Calculations on C1 Nb3 Zn1 (space group No. 63) with r2SCAN meta-GGA yield a net moment of 0.00 μB per atom.